Task: estimate the DFT-LDA result for PbSrSe2 (space group P4/mmm, no. 123).
Answer: conventional cell volume (Z = 1) 112.6 Å³

Q: What does r²SCAN give for TbCu4Ga (space group Cmmm)?
A: The conventional cell volume is 179.8 Å³ and the number of formula units Z is 2.

Q: What does r²SCAN give for ZrFe2Si (space group Fm-3m, no. 225)?
A: The conventional cell volume is 204.5 Å³, the number of formula units Z is 4 and the volume per atom is 12.78 Å³.

Q: What does PBE+D3 give for AuCu3-type uranium trialuminide?
A: The conventional cell volume (4 atoms) is 75.16 Å³.

Task: estimate the PBE+D3(BJ) result for MgCdCl4 (space group C2/m).
Answer: conventional cell volume 284.8 Å³, number of formula units Z 2 and volume per atom 23.74 Å³

Q: What does r²SCAN give for Hg2Cd3S3Te2 (space group I-4m2, no. 119)?
A: The conventional cell volume is 586.4 Å³ and the number of formula units Z is 2.

Q: What does vdW-DF3-opt1 give for Ti2WRh3 (space group P4/mmm)?
A: The conventional cell volume (Z = 1) is 87.01 Å³.

Q: What does PBE+U give for Cr6Sr4TeO16 (space group C2, no. 5)?
A: The conventional cell volume is 953.1 Å³ and the number of formula units Z is 2.

Q: What does r²SCAN give for Pb26Hg (space group Fm-3m, no. 225)?
A: The conventional cell volume is 3340 Å³ and the number of formula units Z is 4.

Q: What does r²SCAN-L give for AgCaSe2 (space group P4/mmm, no. 123)?
A: The conventional cell volume (Z = 1) is 94.48 Å³.

Task: estimate the HSE result for Cu3Al (space group R-3m, no. 166).
Answer: conventional cell volume (hexagonal axes, Z = 3) 149.8 Å³

Q: What does GGA-PBEsol give for Al3GaInAs5 (space group R3m, no. 160)?
A: The conventional cell volume (hexagonal axes, 30 atoms) is 714.7 Å³.